{"compound": "Y2TaCo2", "space_group": "Immm", "method": "r2SCAN", "cell volume V [Å³]": 192.0, "number of formula units Z": 2, "volume per atom [Å³]": 19.20}
{"compound": "SrGa3Al4", "space_group": "P4/mmm", "method": "PBEsol", "cell volume V [Å³]": 159.2, "number of formula units Z": 1}
{"compound": "TlFe2Te2", "space_group": "Cmmm", "method": "r2SCAN", "cell volume V [Å³]": 514.6, "number of formula units Z": 4}
{"compound": "HfCoGe2", "space_group": "Pbam", "method": "r2SCAN", "cell volume V (Z = 12) [Å³]": 725.3}
{"compound": "Ta3O7", "space_group": "I-4m2", "method": "r2SCAN+rVV10", "cell volume V [Å³]": 270.8, "number of atoms in the cell": 20}
{"compound": "MnTaN2", "space_group": "P-6m2", "method": "WC", "remark": "not the ground state", "cell volume V [Å³]": 38.58, "number of formula units Z": 1}
{"compound": "beta-Na2S2", "space_group": "P63/mmc", "method": "revPBE", "cell volume V [Å³]": 192.2, "number of atoms in the cell": 8}
{"compound": "diindium selenide (In2Se)", "space_group": "Cmcm", "method": "PET-OMat-S (machine-learned potential)", "cell volume V (12 atoms) [Å³]": 344.6}
{"compound": "Na2YBiO4", "space_group": "P2/m", "method": "PBEsol", "cell volume V (Z = 1) [Å³]": 114.5}
{"compound": "Sc2PbC", "space_group": "P6_3/mmc", "method": "r2SCAN+rVV10", "cell volume V (Z = 2) [Å³]": 148.6}
{"compound": "Ti2WSi3Ge3", "space_group": "C2", "method": "PBEsol", "cell volume V [Å³]": 259.0, "number of atoms in the cell": 18}
{"compound": "CaAl2ZrO6", "space_group": "R32", "method": "PBE", "cell volume V (hexagonal axes) [Å³]": 303.6, "number of formula units Z": 3, "volume per atom [Å³]": 10.12}